DFT results

crystal; space group; theory; remark; second-order elastic constant C44 [GPa]; Hill-averaged Poisson ratio; longitudinal sound speed in the polycrystalline material [km/s]; polycrystalline transverse sound velocity [km/s]; Debye temperature (elastic) [K]
tetragonal MoCuFeAl; P4mm; SevenNet-0 (machine-learned potential); doubtful: it relaxed to a cell whose proportions differ from the given one's by over 8%; 78.90; 0.375; 5.694; 2.546; 367.1
Al2PAs; R-3m; GFN1-xTB (tight binding); -; 54.49; 0.313; 5.917; 3.088; 401.3
tetragonal Na2TlPS4; I-42m; PET-OMat-S (machine-learned potential); doubtful: the cell is unstable against strain in DFT; 9.33; 0.390; 3.122; 1.326; 151.0
tetragonal HfTi5C3N3; P4mm; PET-MAD-S 1.6 (machine-learned potential); -; 147.3; 0.223; 8.457; 5.049; 764.2